crystal  space group  functional  volume of the unit cell (20 atoms) [Å³]  volume per atom [Å³]
Mg4Sc4ZnAg  Cmmm  DFT-HSE06  437.2  21.86